{"formula": "Na3CeY3Se8", "sg": "R-3m", "xc": "HSE06", "calculated bandgap energy [eV]": 2.0}
{"formula": "BaMoCoP2", "sg": "I-4m2", "xc": "r2SCAN", "modulus of rigidity (G) [GPa]": 40.2, "Young's modulus (Y) [GPa]": 104, "Poisson ratio": 0.30, "density [g/cm3]": 5.92, "bulk modulus [GPa]": 84.5, "universal anisotropy index A^U": 0.25}
{"formula": "KNiO6I", "sg": "P312", "case": "uniaxial ε_[0001] = +2.4%, ε⊥ = 0", "xc": "PBEsol", "remark": "doubtful", "hole effective mass (harmonic mean over directions) [m0]": 4.482}
{"formula": "Eu3Cu2Zn2P4", "sg": "P-3m1", "xc": "r2SCAN", "dNN(Cu–P) [Å]": 2.34, "dNN(Zn–P) [Å]": 2.43, "dNN(Eu–P) [Å]": 2.99, "dNN(Eu–Cu) [Å]": 3.11}
{"formula": "Heusler Co2TiSi", "xc": "r2SCAN", "Co 3d orbital occupancy per atom": 7.9, "band center ε_3d − EF of occupied Co states [eV]": -2.50, "Ti 3d orbital occupancy per atom": 3.0, "band center ε_3d − EF of occupied Ti states [eV]": -2.86, "Si 3p orbital occupancy per atom": 3.3, "band center ε_3p − EF of occupied Si states [eV]": -4.58}
{"formula": "Rb2RhCl4F2", "sg": "C2/m", "xc": "r²SCAN+rVV10", "energy above hull (E_hull) [meV atom⁻¹]": 34, "cohesive energy per atom [eV per atom]": 3.43, "density [g/cm3]": 3.49}
{"formula": "platinum disulfide (PtS2)", "sg": "R-3m", "case": "Li interstitial defect", "xc": "r²SCAN+rVV10 with HSE06 band edges", "PL band width W(300 K) for hole capture by the 0 state [eV]": 0.23}
{"formula": "In2TeSe4", "sg": "I4/m", "case": "Br atom occupying a Se lattice site, in the growth limit that most favours this defect", "xc": "r²SCAN+rVV10 with HSE06 band edges", "formation energy in the +1 charge state with the Fermi level at the valence band maximum [eV]": -0.01, "formation energy in the -1 charge state with the Fermi level at the valence band maximum [eV]": 2.78, "formation energy in the -2 charge state with the Fermi level at the valence band maximum [eV]": 5.06, "formation energy in the -3 charge state with the Fermi level at the valence band maximum [eV]": 7.61}
{"formula": "Mg3CdSTe3", "sg": "R3m", "xc": "TM", "mean atomic volume [Å³/atom]": 30}
{"formula": "SrHg3", "sg": "P63/mmc", "xc": "r2SCAN", "superconducting pairing gap [meV]": 0.42, "relative variation of the superconducting energy gap Δ [%]": 26, "superconducting London penetration depth [nm]": 52, "ξ [nm]": 190, "Sommerfeld constant γ including the electron-phonon factor (1 + λ) [mJ/(K² mol of formula units)]": 9.8, "spin-summed Fermi-level DOS [per eV per atom]": 0.52}
{"formula": "Zn2Ga3Al7", "sg": "P2/m", "xc": "r2SCAN", "bandwidth of hyperbolic dispersion [eV]": 0.00, "interband ε2 averaged over 800–2500 nm": 125}
{"formula": "K2PdCl4F2", "sg": "I4/mmm", "xc": "r2SCAN", "electric field gradient Vzz at K [×10²¹ V/m²]": -0.45, "potassium electric field gradient (EFG) asymmetry parameter": 0.00, "K quadrupolar coupling constant CQ (absolute value) [MHz]": 0.656, "highest nuclear quadrupole resonance frequency of potassium [MHz]": 0.328, "electric field gradient Vzz at Cl [×10²¹ V/m²]": 25.5, "chlorine electric field gradient (EFG) asymmetry parameter": 0.03}
{"formula": "MgBe2As2", "sg": "P-3m1", "xc": "r2SCAN", "energy above hull (E_hull) [meV atom⁻¹]": 0.0, "cohesive energy per atom [eV per atom]": 3.45, "density [g/cm3]": 4.02}
{"formula": "Fe4CoIn2", "sg": "R-3m", "case": "+0.75% strain applied along the [0001] axis", "xc": "PBEsol+DMFT", "calculated bandgap energy [eV]": 0.0}
{"formula": "Nb6VSn", "sg": "Pm-3", "xc": "r²SCAN + SOC", "local orbital moment on Nb for spin quantisation along the a axis [μB]": -0.002, "local orbital moment on V for spin quantisation along the a axis [μB]": -0.037}
{"formula": "Y2CrS4", "sg": "Pca21", "xc": "r2SCAN", "calculated bandgap energy [eV]": 0.4}